{"compound": "EuB2O3F2", "space_group": "P31m", "method": "r2SCAN+rVV10", "volume of the conventional unit cell [Å³]": 77.44, "number of formula units Z": 1, "volume per atom [Å³]": 9.680}
{"compound": "Al2NiRu", "space_group": "Fm-3m", "method": "PBEsol", "cell volume (Z = 4) [Å³]": 199.3, "volume per atom [Å³]": 12.46}
{"compound": "La4Ga2Al4SnGe", "space_group": "Imm2", "method": "r2SCAN", "unit cell volume [Å³]": 599.3, "number of atoms in the cell": 24}
{"compound": "ZnCd2MgSe4", "space_group": "P-42m", "method": "AM05", "unit-cell volume [Å³]": 210.4, "number of formula units Z": 1, "volume per atom [Å³]": 26.30}
{"compound": "Mn2CdPbF8", "space_group": "Cmmm", "method": "r2SCAN+U", "volume of the unit cell (24 atoms) [Å³]": 368.4, "volume per atom [Å³]": 15.35}
{"compound": "Cs4CaMg3F12", "space_group": "R-3m", "method": "r2SCAN", "unit-cell volume (hexagonal axes, Z = 3) [Å³]": 1006}
{"compound": "ZnCdC2S6", "space_group": "R-3", "method": "PET-OMat-S (machine-learned potential)", "unit-cell volume (hexagonal axes) [Å³]": 577.0, "number of formula units Z": 3}
{"compound": "Ba2Y2O5", "space_group": "C2/m", "method": "r2SCAN", "conventional cell volume [Å³]": 312.8, "number of atoms in the cell": 18}
{"compound": "Sc6Bi2PS3", "space_group": "C2/m", "method": "r2SCAN", "unit cell volume [Å³]": 502.3, "number of atoms in the cell": 24}
{"compound": "Al5Ir4Nb", "space_group": "P4/mmm", "method": "SevenNet-l3i5 (machine-learned potential)", "unit-cell volume (Z = 1) [Å³]": 145.1, "volume per atom [Å³]": 14.51}
{"compound": "SnSiGe2", "space_group": "R3m", "method": "PET-OMAD-S (machine-learned potential)", "unit cell volume (hexagonal axes) [Å³]": 296.6, "number of formula units Z": 3}
{"compound": "AlZn2AgS4", "space_group": "I-42m", "method": "LDA", "unit-cell volume (Z = 2) [Å³]": 308.9, "volume per atom [Å³]": 19.31}